DFT results

With r2SCAN+rVV10, we obtain for tetragonal Tl₄SnTe₃ (space group No. 140) a unit cell volume of 1015 Å³ and a number of atoms in the cell of 32. With PBE+U, we obtain for monoclinic K₃CoNi₂F₉ (space group No. 12) a unit cell volume of 409.5 Å³ and a number of atoms in the cell of 30.